Calculated properties

r2SCAN meta-GGA predicts that Ga2Fe3Si3 in P-1, No. 2 has a B/G ratio of 1.32, a v_l of 6.85 km/s, a transverse acoustic velocity of 4.21 km/s, a Debye-averaged speed of sound of 4.65 km/s, a Debye temperature of 601 K and a minimum lattice thermal conductivity κ_min of 1.6 W/(m·K).
r2SCAN meta-GGA predicts that Ti4Cu3BaO12 in Im-3, No. 204 has a B/G ratio of 1.84, a v_l of 8.20 km/s, a transverse acoustic velocity of 4.60 km/s, a Debye-averaged speed of sound of 5.12 km/s, a Debye temperature of 697 K and a minimum lattice thermal conductivity κ_min of 2.0 W/(m·K).
r²SCAN+rVV10 predicts that PdGeSeS2 in C2/m, No. 12 has a B/G ratio of 2.14, a v_l of 3.09 km/s, a transverse acoustic velocity of 1.66 km/s, a Debye-averaged speed of sound of 1.85 km/s, a Debye temperature of 196 K and a minimum lattice thermal conductivity κ_min of 0.45 W/(m·K).
r2SCAN meta-GGA gives Fr2LiIrC6N6 in Fm-3m, No. 225 a B/G ratio of 3.92, a v_l of 2.95 km/s, a transverse acoustic velocity of 1.29 km/s, a Debye-averaged speed of sound of 1.45 km/s, a Debye temperature of 161 K and a minimum lattice thermal conductivity κ_min of 0.43 W/(m·K).
r2SCAN meta-GGA predicts that LaFeIrSi2 in I-4m2 (remark: metallic, and in good metals electrons carry most of the heat) has a B/G ratio of 1.66, a v_l of 5.01 km/s, a transverse acoustic velocity of 2.90 km/s, a Debye-averaged speed of sound of 3.21 km/s, a Debye temperature of 370 K and a minimum lattice thermal conductivity κ_min of 0.90 W/(m·K).
r2SCAN meta-GGA predicts that AuPdLa in P-62m, No. 189 (remark: metallic, and in good metals electrons carry most of the heat) has a B/G ratio of 3.55, a v_l of 3.41 km/s, a transverse acoustic velocity of 1.54 km/s, a Debye-averaged speed of sound of 1.74 km/s, a Debye temperature of 184 K and a minimum lattice thermal conductivity κ_min of 0.45 W/(m·K).
r2SCAN meta-GGA gives NbO2 in P2_1/c, No. 14 a B/G ratio of 2.09, a v_l of 7.01 km/s, a transverse acoustic velocity of 3.79 km/s, a Debye-averaged speed of sound of 4.23 km/s, a Debye temperature of 548 K and a minimum lattice thermal conductivity κ_min of 1.5 W/(m·K). Experiment gives NbO2 (low-temperature phase (distorted rutile), I41/a) a Debye temperature of 596 K (from elastic constants). Experiment gives NbO2 (tetragonal, I41/a) a longitudinal speed of sound of 7.877 km/s (298 K, Hill average from single-crystal constants, ultrasonic pulse) and a transverse speed of sound of 4.069 km/s (298 K, Hill average from single-crystal constants, ultrasonic pulse).
r2SCAN meta-GGA gives SrSeO4 in Cmce, No. 64 a B/G ratio of 2.73, a v_l of 4.64 km/s, a transverse acoustic velocity of 2.30 km/s, a Debye-averaged speed of sound of 2.58 km/s, a Debye temperature of 307 K and a minimum lattice thermal conductivity κ_min of 0.82 W/(m·K).
r²SCAN+rVV10 predicts that Zn2Sr2Sb3 in C2/m, No. 12 has a B/G ratio of 1.65, a v_l of 3.81 km/s, a transverse acoustic velocity of 2.21 km/s, a Debye-averaged speed of sound of 2.45 km/s, a Debye temperature of 239 K and a minimum lattice thermal conductivity κ_min of 0.49 W/(m·K).
r2SCAN meta-GGA gives CuPt6Fe in Fm-3m, No. 225 (remark: metallic, and in good metals electrons carry most of the heat) a B/G ratio of 2.90, a v_l of 4.42 km/s, a transverse acoustic velocity of 2.15 km/s, a Debye-averaged speed of sound of 2.41 km/s, a Debye temperature of 294 K and a minimum lattice thermal conductivity κ_min of 0.81 W/(m·K).
r2SCAN meta-GGA predicts that TiO2 in Pnma, No. 62 has a B/G ratio of 1.13, a v_l of 4.62 km/s, a transverse acoustic velocity of 2.94 km/s, a Debye-averaged speed of sound of 3.23 km/s, a Debye temperature of 379 K and a minimum lattice thermal conductivity κ_min of 0.90 W/(m·K). In the lab, TiO2 (rutile, P42/mnm) shows a longitudinal speed of sound of 9.26 km/s (polycrystal, Hill average from single-crystal data), a transverse speed of sound of 5.14 km/s (polycrystal) and a Debye temperature of 760 K.
r2SCAN meta-GGA gives Bi3O5 in P-1, No. 2 a B/G ratio of 2.67, a v_l of 3.45 km/s, a transverse acoustic velocity of 1.72 km/s, a Debye-averaged speed of sound of 1.93 km/s, a Debye temperature of 225 K and a minimum lattice thermal conductivity κ_min of 0.59 W/(m·K).
r2SCAN meta-GGA gives La7Os4C9 in C2/m (remark: metallic, and in good metals electrons carry most of the heat) a B/G ratio of 2.27, a v_l of 4.54 km/s, a transverse acoustic velocity of 2.39 km/s, a Debye-averaged speed of sound of 2.67 km/s, a Debye temperature of 302 K and a minimum lattice thermal conductivity κ_min of 0.75 W/(m·K).
r2SCAN meta-GGA predicts that Pd5GeAs in P4/mmm (remark: metallic, and in good metals electrons carry most of the heat) has a B/G ratio of 3.84, a v_l of 4.64 km/s, a transverse acoustic velocity of 2.04 km/s, a Debye-averaged speed of sound of 2.30 km/s, a Debye temperature of 275 K and a minimum lattice thermal conductivity κ_min of 0.78 W/(m·K).
r2SCAN meta-GGA gives Au2AgLa3 in P4/mmm, No. 123 (remark: metallic, and in good metals electrons carry most of the heat) a B/G ratio of 3.49, a v_l of 3.10 km/s, a transverse acoustic velocity of 1.41 km/s, a Debye-averaged speed of sound of 1.59 km/s, a Debye temperature of 158 K and a minimum lattice thermal conductivity κ_min of 0.36 W/(m·K).
r2SCAN meta-GGA predicts that AlInMgO4 in P4_122, No. 91 has a B/G ratio of 2.41, a v_l of 7.48 km/s, a transverse acoustic velocity of 3.87 km/s, a Debye-averaged speed of sound of 4.33 km/s, a Debye temperature of 583 K and a minimum lattice thermal conductivity κ_min of 1.7 W/(m·K).
r2SCAN meta-GGA predicts that Cd2SrP2 in P-3m1, No. 164 has a B/G ratio of 1.59, a v_l of 4.58 km/s, a transverse acoustic velocity of 2.68 km/s, a Debye-averaged speed of sound of 2.97 km/s, a Debye temperature of 307 K and a minimum lattice thermal conductivity κ_min of 0.66 W/(m·K).
r²SCAN+rVV10 predicts that AgPt3Ba8 in R-3m, No. 166 (remark: metallic, and in good metals electrons carry most of the heat) has a B/G ratio of 2.27, a v_l of 2.04 km/s, a transverse acoustic velocity of 1.07 km/s, a Debye-averaged speed of sound of 1.20 km/s, a Debye temperature of 100 K and a minimum lattice thermal conductivity κ_min of 0.18 W/(m·K).
r2SCAN meta-GGA gives MoW2Nb in Immm, No. 71 (remark: metallic, and in good metals electrons carry most of the heat) a B/G ratio of 2.22, a v_l of 5.53 km/s, a transverse acoustic velocity of 2.94 km/s, a Debye-averaged speed of sound of 3.28 km/s, a Debye temperature of 385 K and a minimum lattice thermal conductivity κ_min of 0.99 W/(m·K).
r2SCAN meta-GGA predicts that Ir3Ni in C2/m, No. 12 (remark: metallic, and in good metals electrons carry most of the heat) has a B/G ratio of 1.74, a v_l of 5.36 km/s, a transverse acoustic velocity of 3.05 km/s, a Debye-averaged speed of sound of 3.39 km/s, a Debye temperature of 425 K and a minimum lattice thermal conductivity κ_min of 1.1 W/(m·K).
r2SCAN meta-GGA predicts that AlInAg2Sr in Imm2, No. 44 (remark: metallic, and in good metals electrons carry most of the heat) has a B/G ratio of 3.12, a v_l of 3.60 km/s, a transverse acoustic velocity of 1.71 km/s, a Debye-averaged speed of sound of 1.92 km/s, a Debye temperature of 198 K and a minimum lattice thermal conductivity κ_min of 0.47 W/(m·K).
r2SCAN meta-GGA gives NbCoSn in F-43m a B/G ratio of 1.98, a v_l of 5.73 km/s, a transverse acoustic velocity of 3.15 km/s, a Debye-averaged speed of sound of 3.51 km/s, a Debye temperature of 404 K and a minimum lattice thermal conductivity κ_min of 1.0 W/(m·K).
r²SCAN+U predicts that CoCaBaO4 in P2_1/m, No. 11 has a B/G ratio of 3.15, a v_l of 4.40 km/s, a transverse acoustic velocity of 2.08 km/s, a Debye-averaged speed of sound of 2.34 km/s, a Debye temperature of 277 K and a minimum lattice thermal conductivity κ_min of 0.75 W/(m·K).
r2SCAN meta-GGA predicts that SnIn3Y2 in Pmm2, No. 25 (remark: metallic, and in good metals electrons carry most of the heat) has a B/G ratio of 3.35, a v_l of 3.53 km/s, a transverse acoustic velocity of 1.63 km/s, a Debye-averaged speed of sound of 1.84 km/s, a Debye temperature of 186 K and a minimum lattice thermal conductivity κ_min of 0.44 W/(m·K).